DFT results

When AlGe2P [Pmm2] is calculated with r2SCAN, the volume of the unit cell is 607.3 Å³, the number of atoms in the cell is 28 and the volume per atom is 21.69 Å³. When Ca1 Hg2 Te5 Zn2 [R3m] is calculated with PET-MAD-S 1.6 (machine-learned potential), the volume of the unit cell (hexagonal axes, Z = 3) is 1022 Å³ and the volume per atom is 34.05 Å³. We ran r2SCAN on Al1 Ca4 Sn6 Zn1 [P1] and found that its volume of the unit cell (Z = 1) is 317.7 Å³. When Mo1 Rh2 Zn1 [P4/mmm] is calculated with r2SCAN, the volume of the unit cell (Z = 1) is 55.74 Å³ and the volume per atom is 13.93 Å³.